Calculated properties

crystal  space group  functional  conventional cell volume [Å³]  number of atoms in the cell
Ag3CdI3  C2/m  r²SCAN+rVV10  989.0  28